r²SCAN with HSE06 band edges run on Sr₂GeO₄ in Pna2₁, No. 33, O-site C (C_O), Wyck. 4a, frac. coords. 0.14 0.33 0.61, most defect-favoring growth limit finished: formation energy at the VBM for charge state +4 = -6.24 eV, formation energy at the VBM for charge state +3 = -3.94 eV, formation energy at the VBM for charge state +1 = 0.93 eV, formation energy at the VBM for charge state -1 = 7.81 eV, formation energy at the VBM for charge state -2 = 11.84 eV
r²SCAN, from the optical spectrum run on La₃Pd₄Zn₇ in Immm, No. 71 finished: free-carrier plasma frequency ω_p = 3.24 eV
r2SCAN run on Zn₃In₂O₄ in P3̄m1, No. 164, NSP calculation finished: volume per atom = 14.6 Å³/atom
r2SCAN run on scheelite-type RbTcO₄ in I4₁/a, No. 88 finished: effective mass of electrons = 3.60 m0
rSCAN run on ordered TaSe₀.₇₅S₁.₂₅ in R3m, No. 160 (remark: doubtful: it includes the strain energy of another functional's geometry) finished: E_f = -1.10 eV atom⁻¹
r²SCAN+rVV10 run on InSn₂Te₃ in Immm, No. 71 finished: unscreened Drude plasma energy = 3.66 eV, lowest principal unscreened plasma frequency = 3.38 eV, lowest plasmon energy = 14.50 eV, interband absorption onset energy = 0.30 eV, plasmonic figure of merit −ε′/ε″ at 633 nm = 0.09, solar-weighted absorptance of an optically thick sample = 37 %
r2SCAN run on Mg₁₅Zr in P6̄m2, No. 187 finished: volume per atom = 22.5 Å³/atom
PBEsol run on Ga3AlP4 in P3m1 finished: volume per atom = 20.2 Å³/atom
r2SCAN run on Si₂₈B₄C₃₁ in P4̄3m, No. 215 finished: total magnetic moment per atom = 0.00 μB/atom
HSE06 with spin–orbit coupling run on tetragonal KN3 in I4/mcm, electrons finished: highest power factor normalised by the relaxation time at 300 K = 7.7 ×10¹⁰ W/(m K² s), highest power factor normalised by the relaxation time at 600 K = 26 ×10¹⁰ W/(m K² s), highest power factor normalised by the relaxation time at 900 K = 43 ×10¹⁰ W/(m K² s)
r²SCAN shifted to the HSE06 gap run on C40 CrSi₂ in P6₂22, No. 180 finished: ordinary-ray index of refraction at a wavelength of 589 nm = 6.34, refractive index at 589 nm for light polarized along c = 4.79 [measured: CrSi2 (P6222): refractive index 5.697 (at 13776 nm, polycrystalline film)]
AM05 run on Hf₃Nb₃Pt₂ in Pmm2, No. 25, -4.5% axial strain in the [010] direction finished: DOS within ~0.2 eV of E_F = 0.645 states/eV per atom
r2SCAN run on Ag₅SnSe₅ in C2/m, No. 12, tin-119 Mössbauer spectra finished: Sn Mössbauer isomer shift with respect to CaSnO₃ or SnO₂ = 2.26 mm/s, Sn quadrupole splitting = 0.67 mm/s, principal EFG component V_zz at the Sn site = -7.19 ×10²¹ V/m², η_Q(Sn) = 0.87
r2SCAN run on Zn2PN3 in Cmc21, -2% uniaxial strain along [100] finished: static ε_r = 10.2
PBEsol run on Sn₅BiSe₆ in C2/m, No. 12, (010) slab, 6.2 Å thick layer (remark: doubtful) finished: DOS within ~0.2 eV of E_F = 0.232 states/eV per atom
r²SCAN+rVV10 run on Cs₂Cu₂NpSe₄ in C2/m, No. 12 finished: electron DOS mass m_de = 6.8 m0, conduction-band effective DOS at 300 K = 4.5e+20 cm⁻³, splitting between the lowest CB and the next like-spin CB = 0.01 eV, hole effective mass = 1.1 m0, density of states effective mass of holes = 2.8 m0, N_v at 300 K = 1.2e+20 cm⁻³